Computed values

Q: What does r²SCAN give for Heusler Cu2ZrAl (Fm-3m)?
A: The plasma frequency is 5.5 eV, the ⟨v_F²⟩^(1/2) is 0.75 ×10⁶ m/s, the density of states at the Fermi level for both spins is 0.31 per eV per atom, the λ is 0.38, the λtr is 0.44 and the phonon energy ħω where cumulative λtr(ω) reaches λtr/2 is 9.8 meV.